Calculated properties

According to r2SCAN meta-GGA, Cs3F7Pu (Cm, monoclinic) has a magnetic moment of 0.36 μB per atom.